antiperovskite Sr₃SnO (Pm3̄m, no. 221) / DFT (PBEsol) / unit cell volume 132.0 Å³ / number of formula units Z 1
TaNbGe (Fmmm, no. 69) / DFT (PBEsol) / unit cell volume 397.9 Å³ / number of atoms in the cell 24 / volume per atom 16.58 Å³
Cd₂Al (P6̄2m, no. 189) / HISS / volume of the unit cell 190.9 Å³ / number of atoms in the cell 9
CsCoFeF₇ (P4/n, no. 85) / r²SCAN+rVV10 / unit cell volume (Z = 2) 298.8 Å³
RbScSbH (P3m1, no. 156) / DFT (PBEsol) / volume of the conventional unit cell (4 atoms) 120.7 Å³
SrCuRuO5 (C2/c) / r2SCAN meta-GGA / cell volume V 414.4 Å³ / number of atoms in the cell 32 / volume per atom 12.95 Å³
LaIrGe₃ (I4mm, no. 107) / vdW-DF-C09 / cell volume 199.3 Å³ / number of atoms in the cell 10 / volume per atom 19.93 Å³
La2AlO4 (P63/mmc) / r2SCAN meta-GGA / conventional cell volume 204.0 Å³ / number of formula units Z 2 / volume per atom 14.57 Å³
CuMg₃O₄ (C2/m, no. 12) / r2SCAN meta-GGA / unit cell volume (16 atoms) 150.7 Å³ / volume per atom 9.420 Å³
Ba3Zn2Ga9 (Immm) / r2SCAN meta-GGA / conventional cell volume 636.2 Å³ / number of atoms in the cell 28
HgCu₄ (I4/m, no. 87) / HISS / conventional cell volume (10 atoms) 137.5 Å³
zinc-blende cobalt(II) oxide (F4̄3m, no. 216) / r2SCAN meta-GGA / conventional cell volume (8 atoms) 91.52 Å³